Simulation summary

| Crystal | Symmetry | Method | Remark | ΔH_f [eV atom⁻¹] |
|---|---|---|---|---|
| Ru3Si | Fm-3m | DFT-LDA | doubtful: it includes the strain energy of another functional's geometry | 0.1 |